Simulation summary

When LiTi$_{5}$Te$_{10}$ (space group P$\bar{1}$) is calculated with r2SCAN+rVV10, the cell volume (16 atoms) is 427.7 Å³.
We ran PET-OMAD-S (machine-learned potential) on W$_{4}$SiC$_{2}$P (space group P$\bar{6}$m2) and found that its volume of the conventional unit cell (8 atoms) is 100.9 Å³.
When In$_{2}$PAs (space group P$\bar{4}$m2) is calculated with DFT (r2SCAN), the unit cell volume is 216.7 Å³ and the number of formula units Z is 2.
When Ir$_{2}$RhPt (space group I$\bar{4}$m2) is calculated with SevenNet-0 (machine-learned potential), the conventional cell volume is 117.9 Å³, the number of formula units Z is 2 and the volume per atom is 14.74 Å³.
We ran DFT (r2SCAN) on ZrInSn2 (space group P4/mmm) and found that its unit-cell volume is 95.10 Å³ and its number of atoms in the cell is 4.
We ran DFT (LDA) on ZrSe$_{2}$ (space group P4$_{2}$/nmc) and found that its unit cell volume is 135.9 Å³ and its number of atoms in the cell is 6.
When half-Heusler LiMgBi (space group F-43m) is calculated with hybrid DFT (HSE06), the volume of the unit cell (Z = 4) is 307.6 Å³.
When ordered PbTe$_{0.5}$S$_{0.5}$ (space group P4/mmm) is calculated with AM05, the unit cell volume is 121.7 Å³ and the number of atoms in the cell is 4.
When CaBe$_{2}$AsP (space group P2/m) is calculated with DFT (r2SCAN), the unit cell volume (10 atoms) is 168.1 Å³.
We ran DFT-PBEsol on Ba$_{2}$Au$_{2}$Sn (space group C2/m) and found that its conventional cell volume (10 atoms) is 293.6 Å³.
We ran DFT-PBEsol on CdZn3Se4 (space group I-42m) and found that its volume of the unit cell is 379.9 Å³ and its number of formula units Z is 2.
When Ti$_{2}$NbSi (space group P4$_{2}$/n) is calculated with DFT (r2SCAN), the volume of the unit cell (Z = 8) is 523.8 Å³.
When CsAu3Ga4 (space group P4/mmm) is calculated with r2SCAN+rVV10, the conventional cell volume is 188.4 Å³ and the number of atoms in the cell is 8.
We ran r2SCAN+rVV10 on UMnSiN (space group P4/nmm) and found that its conventional cell volume is 123.7 Å³, its number of atoms in the cell is 8 and its volume per atom is 15.46 Å³.
When PtPd$_{3}$ (space group R$\bar{3}$m) is calculated with SOGGA, the volume of the conventional unit cell (hexagonal axes) is 173.4 Å³ and the number of formula units Z is 3.
When La$_{2}$OSeF$_{2}$ (space group R$\bar{3}$m) is calculated with hybrid DFT (HSE06), the unit cell volume (hexagonal axes, Z = 6) is 664.0 Å³.